DFT results

When RaPd2 (Fd-3m) is calculated with r2SCAN, the net magnetic moment is 0.00 μB per atom. We ran PBEsol on Tl2Ga2Te3 (R-3m, #166) and found that its net magnetic moment is 0.00 μB per atom. We ran r2SCAN on BaNi2O2 (I41/amd, #141) and found that its net magnetic moment is 0.40 μB per atom. When KBaSCl (R3m, #160) is calculated with vdW-DF-cx, the net magnetic moment is 0.00 μB per atom. When LiIr2Ge (Fm-3m, #225) is calculated with r2SCAN, the net magnetic moment is 0.00 μB per atom. We ran PBE on Li2FeNbO6 (R3, #146) and found that its net magnetic moment is 0.00 μB per atom. When ordered Sr0.5Ca0.5S (P4/mmm, #123) is calculated with r²SCAN+rVV10, the net magnetic moment is 0.00 μB per atom. When CsFeCuAs2 (P4/nmm, #129) is calculated with r2SCAN, the net magnetic moment is 0.00 μB per atom.